Calculated properties

## Ba2Np3Se8 (C2/m)
r²SCAN+rVV10 shifted to the HSE06 gap results
calculated onset above band gap: 0.07 eV
onset of direct absorption at 10 per μm: 2.30 eV
direct absorption at 589 nm: 2.7 per μm
efficiency of an ideal solar cell 0.5 μm thick by direct absorption: 22.1 %

## NpZnKSe₃ (Cmcm)
r²SCAN+rVV10 shifted to the HSE06 gap results
calculated onset above band gap: 0.16 eV
onset of direct absorption at 10 per μm: 2.26 eV
efficiency of an ideal solar cell 0.5 μm thick by direct absorption: 24.4 %

## hanawaltite (Hg₇O₃Cl₂)
r²SCAN shifted to the HSE06 gap results
calculated onset above band gap: 0.33 eV
onset of direct absorption at 10 per μm: 2.85 eV
direct absorption at 589 nm: 0.96 per μm
efficiency of an ideal solar cell 0.5 μm thick by direct absorption: 17.4 %

## Mn₃S₄ (P1̄)
r²SCAN shifted to the HSE06 gap results
calculated onset above band gap: 0.44 eV
onset of direct absorption at 10 per μm: 1.34 eV
direct absorption at 589 nm: 24 per μm
efficiency of an ideal solar cell 0.5 μm thick by direct absorption: 17.4 %

## LaSe2 (P21/c)
r²SCAN+rVV10 shifted to the HSE06 gap results
calculated onset above band gap: 1.10 eV
onset of direct absorption at 10 per μm: 1.81 eV
direct absorption at 589 nm: 33 per μm
efficiency of an ideal solar cell 0.5 μm thick by direct absorption: 7.1 %

## WSb2O6 (P21)
r²SCAN shifted to the HSE06 gap results
calculated onset above band gap: 0.54 eV
onset of direct absorption at 10 per μm: 3.55 eV
direct absorption at 589 nm: 0.00 per μm
efficiency of an ideal solar cell 0.5 μm thick by direct absorption: 3.9 %

## Sm₂Te₂S (Cmcm)
r²SCAN+rVV10 shifted to the HSE06 gap results
remark: 4f levels left out
calculated onset above band gap: 1.27 eV
onset of direct absorption at 10 per μm: 2.15 eV
direct absorption at 589 nm: 9.0 per μm
efficiency of an ideal solar cell 0.5 μm thick by direct absorption: 6.6 %

## Ag2AuInBr6 (R3)
r²SCAN+rVV10 shifted to the HSE06 gap results
calculated onset above band gap: 0.29 eV
onset of direct absorption at 10 per μm: 3.45 eV
direct absorption at 589 nm: 0.00 per μm
efficiency of an ideal solar cell 0.5 μm thick by direct absorption: 13.0 %

## RuHCl₆ (C2/m)
r²SCAN+rVV10 shifted to the HSE06 gap results
calculated onset above band gap: 0.22 eV
onset of direct absorption at 10 per μm: 1.87 eV
direct absorption at 589 nm: 21 per μm
efficiency of an ideal solar cell 0.5 μm thick by direct absorption: 24.6 %

## TcY₆O₁₂ (R3̄)
r²SCAN shifted to the HSE06 gap results
calculated onset above band gap: 0.12 eV
onset of direct absorption at 10 per μm: 3.28 eV
direct absorption at 589 nm: 0.00 per μm
efficiency of an ideal solar cell 0.5 μm thick by direct absorption: 12.2 %

## K2PdTeSe (Imm2)
r²SCAN+rVV10 shifted to the HSE06 gap results
calculated onset above band gap: 0.99 eV
onset of direct absorption at 10 per μm: 2.42 eV
direct absorption at 589 nm: 0.00 per μm
efficiency of an ideal solar cell 0.5 μm thick by direct absorption: 8.4 %

## Ca₂BaAs₂ (P3̄m1)
r²SCAN+rVV10 shifted to the HSE06 gap results
calculated onset above band gap: 0.17 eV
onset of direct absorption at 10 per μm: 2.64 eV
direct absorption at 589 nm: 0.00 per μm
efficiency of an ideal solar cell 0.5 μm thick by direct absorption: 16.3 %

## Mg₄FrP₃ (P4/mmm)
r²SCAN+rVV10 shifted to the HSE06 gap results
calculated onset above band gap: 0.91 eV
onset of direct absorption at 10 per μm: 3.39 eV
direct absorption at 589 nm: 0.014 per μm
efficiency of an ideal solar cell 0.5 μm thick by direct absorption: 9.1 %

## MoMnLaCaO₆ (Pc)
r²SCAN+U shifted to the HSE06 gap results
calculated onset above band gap: 0.02 eV
onset of direct absorption at 10 per μm: 2.37 eV
direct absorption at 589 nm: 6.2 per μm
efficiency of an ideal solar cell 0.5 μm thick by direct absorption: 24.5 %

## AlSe (aluminum monoselenide) (R3̄m)
r²SCAN+rVV10 shifted to the HSE06 gap results
calculated onset above band gap: 1.17 eV
onset of direct absorption at 10 per μm: 3.51 eV
direct absorption at 589 nm: 0.00 per μm
efficiency of an ideal solar cell 0.5 μm thick by direct absorption: 3.2 %

## MnSrKCl₆ (C2/c)
r²SCAN+U+rVV10 shifted to the HSE06 gap results
calculated onset above band gap: 0.07 eV
onset of direct absorption at 10 per μm: 2.98 eV
direct absorption at 589 nm: 0.00 per μm
efficiency of an ideal solar cell 0.5 μm thick by direct absorption: 11.4 %

## UMgBa₃S₆ (R3̄c)
r²SCAN+rVV10 shifted to the HSE06 gap results
calculated onset above band gap: 0.30 eV
onset of direct absorption at 10 per μm: 3.88 eV
direct absorption at 589 nm: 0.00 per μm
efficiency of an ideal solar cell 0.5 μm thick by direct absorption: 6.5 %

## C₂₈H₄₆Li₂N₄ (P1̄)
r²SCAN+rVV10 shifted to the HSE06 gap results
calculated onset above band gap: 0.02 eV
efficiency of an ideal solar cell 0.5 μm thick by direct absorption: 13.4 %

## Mn₃La₂Sb₃O₁₄ (C2/m)
r²SCAN+U shifted to the HSE06 gap results
calculated onset above band gap: 0.31 eV
onset of direct absorption at 10 per μm: 4.68 eV
direct absorption at 589 nm: 0.00 per μm
efficiency of an ideal solar cell 0.5 μm thick by direct absorption: 4.1 %

## Ca2TeAt2 (P-3m1)
r²SCAN shifted to the HSE06 gap with spin–orbit coupling results
calculated onset above band gap: 0.78 eV
onset of direct absorption at 10 per μm: 3.46 eV
direct absorption at 589 nm: 0.00 per μm
efficiency of an ideal solar cell 0.5 μm thick by direct absorption: 1.6 %

## Cu₂SiO₃ (Imm2)
r²SCAN shifted to the HSE06 gap results
calculated onset above band gap: 0.24 eV
onset of direct absorption at 10 per μm: 4.42 eV
direct absorption at 589 nm: 0.00 per μm
efficiency of an ideal solar cell 0.5 μm thick by direct absorption: 8.2 %

## C₈HN₄O₂Rb (P2₁/c)
r²SCAN+rVV10 shifted to the HSE06 gap results
calculated onset above band gap: 0.17 eV
onset of direct absorption at 10 per μm: 2.41 eV
direct absorption at 589 nm: 0.00 per μm
efficiency of an ideal solar cell 0.5 μm thick by direct absorption: 11.9 %

## NpSc₂CuO₈ (C2/m)
r²SCAN shifted to the HSE06 gap results
calculated onset above band gap: 0.83 eV
onset of direct absorption at 10 per μm: 2.95 eV
direct absorption at 589 nm: 0.021 per μm
efficiency of an ideal solar cell 0.5 μm thick by direct absorption: 11.0 %

## VPb₂CsBr₈ (P1̄)
r²SCAN+U+rVV10 shifted to the HSE06 gap results
calculated onset above band gap: 0.19 eV
onset of direct absorption at 10 per μm: 4.46 eV
direct absorption at 589 nm: 0.00 per μm
efficiency of an ideal solar cell 0.5 μm thick by direct absorption: 9.0 %

## Y2RuO6 (P21/c)
r²SCAN shifted to the HSE06 gap results
calculated onset above band gap: 0.16 eV
onset of direct absorption at 10 per μm: 1.51 eV
direct absorption at 589 nm: 3.9 per μm
efficiency of an ideal solar cell 0.5 μm thick by direct absorption: 28.6 %

## NpNa₅Te₄ (Immm)
r²SCAN+rVV10 shifted to the HSE06 gap results
calculated onset above band gap: 0.09 eV
onset of direct absorption at 10 per μm: 2.89 eV
direct absorption at 589 nm: 0.00 per μm
efficiency of an ideal solar cell 0.5 μm thick by direct absorption: 10.5 %

## AgBiSe₂ (silver bismuth selenide) (Fdd2)
r²SCAN+rVV10 shifted to the HSE06 gap results
calculated onset above band gap: 0.14 eV
onset of direct absorption at 10 per μm: 1.01 eV
direct absorption at 589 nm: 37 per μm
efficiency of an ideal solar cell 0.5 μm thick by direct absorption: 22.4 %

## RaB2C2 (I4/mcm)
r²SCAN shifted to the HSE06 gap results
calculated onset above band gap: 0.72 eV
onset of direct absorption at 10 per μm: 1.41 eV
direct absorption at 589 nm: 35 per μm
efficiency of an ideal solar cell 0.5 μm thick by direct absorption: 5.7 %

## WCsH₂F₈ (P1̄)
r²SCAN+U shifted to the HSE06 gap results
calculated onset above band gap: 3.99 eV
onset of direct absorption at 10 per μm: 6.36 eV
direct absorption at 589 nm: 0.00 per μm
efficiency of an ideal solar cell 0.5 μm thick by direct absorption: 0.2 %

## ordered Rb₀.₅Na₀.₅AgBr₂ (I222)
r²SCAN+rVV10 shifted to the HSE06 gap results
calculated onset above band gap: 1.06 eV
onset of direct absorption at 10 per μm: 4.33 eV
direct absorption at 589 nm: 0.00 per μm
efficiency of an ideal solar cell 0.5 μm thick by direct absorption: 0.6 %

## Pd₂Ag₅F₁₂ (P1̄)
r²SCAN shifted to the HSE06 gap results
calculated onset above band gap: 0.04 eV
onset of direct absorption at 10 per μm: 1.90 eV
direct absorption at 589 nm: 24 per μm
efficiency of an ideal solar cell 0.5 μm thick by direct absorption: 25.6 %

## MgNaP (P4/nmm)
r²SCAN shifted to the HSE06 gap results
calculated onset above band gap: 0.01 eV
onset of direct absorption at 10 per μm: 3.39 eV
direct absorption at 589 nm: 0.00 per μm
efficiency of an ideal solar cell 0.5 μm thick by direct absorption: 13.2 %